{"compound": "La8As3Te4Se", "space_group": "R-3m", "method": "r2SCAN+rVV10", "L*": 55, "CIELAB a* (+ red, − green)": -7, "b* (CIELAB color)": -6, "CIELAB chroma C*": 9}